Simulation summary

Q: What does r2SCAN give for Ni2PdGa [P4/mmm]?
A: The average Bader charge of Ni is -0.01 e, the average Bader charge of Pd is -0.53 e and the average Bader charge of Ga is 0.56 e.